Computed values

- RbTl2MnCl6 (P21/c): r2SCAN+U+rVV10 saturation magnetization 0.16 T
- CsCdZnF6 (Imma): DFT (r2SCAN) saturation magnetization 0.076 T, spin polarization at the Fermi level -99 %